Simulation summary

formula, symmetry, case, theory, remark, result
two-layer pseudowollastonite (CaO3Si), -, "N atom occupying an O lattice site (NO), on the 8f position with (x, y, z) = (0.11, 0.31, 0.75)", r2SCAN with HSE06 band edges, further charges may be stable, "zero-phonon transition energy for electron capture by the q = 0 defect 4.27 eV; lattice reorganization energy λ (e⁻ capture, initial q = 0) 1.34 eV; mean phonon energy ħω for electron capture at q = 0 78 meV; Huang–Rhys factor (lower bound) for electron capture in the 0 charge state 17.1; emission peak energy for radiative electron capture in charge state 0 2.93 eV"
SrGa2O4, P21/c, "Ga on Sr's site, site 4e at 0.22 0.61 0.23", DD-RSH-CAM, -, ZPL energy for hole capture by the 0 charge state 3.90 eV; relaxation energy for hole capture in charge state 0 1.44 eV; mean energy of the phonons coupled to hole capture by a centre of charge 0 62 meV; classical barrier for nonradiative hole capture in charge state 0 1.04 eV; luminescence peak if a centre of charge 0 captures a hole radiatively 2.45 eV; full width at half maximum of the emission band at 300 K for hole capture at charge 0 0.77 eV